the Hf-Fe-Ni-Bi compound Hf2FeNiBi2 in I-42d, no. 122 was studied in r²SCAN, where its magnitude of e²qQ/h at the Bi site equals 114 MHz and its maximum bismuth nuclear quadrupole resonance (NQR) frequency equals 17.8 MHz.
Within r²SCAN, the scandium rhodium carbide Sc3RhC4 in C2/m, no. 12 is found to have an average net Bader charge per Sc atom of 1.69 e, an average net Bader charge per Rh atom of -0.26 e and an average net Bader charge per C atom of -1.20 e.
Within r2SCAN+rVV10, cadmium diarsenide in Pna2_1, no. 33 is found to have a first-neighbor distance r(As–As) of 2.40 Å and a closest Cd–As contact distance of 2.63 Å.
Within r²SCAN, PbO in Pmn21 (remark: signs depend on the cell's orientation) is found to have a second-order non-linear optical coefficient d33 of 12.0 pm/V, a second-order non-linear optical coefficient d31 of -6.38 pm/V and a second-order non-linear optical coefficient d32 of 4.29 pm/V.
Within r²SCAN, Na8As2Te in Immm, no. 71 is found to have a ΔEf of -0.68 eV per atom.
Within r2SCAN+SOC, hole carriers in strontium magnesium molybdate in I4/m, no. 87 is found to have a S at carrier concentration 1e+18 cm⁻³ and T = 600 K of 814 uV/K, a S at carrier concentration 1e+19 cm⁻³ and T = 600 K of 615 uV/K, a S at carrier concentration 1e+20 cm⁻³ and T = 600 K of 417 uV/K and a S at carrier concentration 1e+21 cm⁻³ and T = 600 K of 221 uV/K.
Within r²SCAN, PdB2O4 in I-42d is found to have a Pd RMS displacement per axis at 298 K of 0.054 Å, a B RMS displacement per axis at 298 K of 0.058 Å and an O RMS displacement per axis at 298 K of 0.061 Å.
Within DD-r2SCANH, carbon dioxide in P4_2/mnm, no. 136 (at 2 GPa) is found to have a computed VBM–CBM gap of 11.63 eV.
Within SevenNet-0 (machine-learned potential), FePtCoNi5 in P4/mmm is found to have a lowest optical phonon frequency at Γ (imaginary shown as negative) of 96.28 cm-1.
Sc2MgAg in P4/mmm was studied in r²SCAN, where its 450 nm reflectance equals 50 %, its 550 nm reflectance equals 51 %, its 633 nm reflectance equals 52 % and its 650 nm reflectance equals 53 %.
Within r2SCAN+rVV10, the Cu3Al (001)/LiB3O5 (210) interface (remark: this method failed a lab check: work of separation) is found to have a separation work of 0.71 J/m².
the Zr-Mn compound ZrMn2 in P6_3/mmc, no. 194 was studied in r²SCAN, where its highest lattice vibrational frequency equals 309 cm-1, its mean vibrational frequency equals 180 cm-1, its Debye temperature θD from the average phonon frequency equals 344 K, its widest phononic band gap equals 0 cm-1, its E_ZPE equals 33.4 meV per atom and its mass-specific isochoric heat capacity at 298 K equals 0.348 J/(g K).
Within HSE06 with r2SCAN's spin-orbit shift, the ZrSSe/MoxW1−xSe2 (x = 0.5) vdW heterojunction is found to have a computed band gap of Mo0.5W0.5Se2 of 1.759 eV and a computed band gap of ZrSSe of 1.376 eV.
the strontium nickel uranium selenide SrNiUSe3 in Cmcm, no. 63 was studied in r2SCAN shifted to the HSE06 gap, where its static refractive index n(0) equals 3.22, its electronic contribution to the dielectric constant equals 10.4, its n(589 nm) equals 2.97, its long-wavelength birefringence equals 0.594, its birefringence at 589 nm equals 0.383 and its threshold energy for direct absorption of 1 per micrometer equals 1.14 eV.
Holes in LiRh2Si2 in P4/mbm was studied in r2SCAN+SOC (remark: The undoped crystal's own electrons and holes change the coefficient by 10 μV/K or more up to 10²¹ per cm³ at 300 K, up to 10²¹ at 600 K and up to 10²¹ at 900 K, and the second set's often at heavier doping and lower temperature too. Those values hang on the overlap, and on giving electrons and holes the same relaxation time. HSE06 gives these bands no gap), where its (S²σ/τ)_max at T = 300 K equals 0.65 ×10¹⁰ W/(m K² s), its (S²σ/τ)_max at T = 600 K equals 1.6 ×10¹⁰ W/(m K² s) and its (S²σ/τ)_max at T = 900 K equals 2.0 ×10¹⁰ W/(m K² s).
the La-Ni-Ag compound La3NiAg in C2/m, no. 12 was studied in r²SCAN, where its elastic modulus c46 equals -4.9 GPa.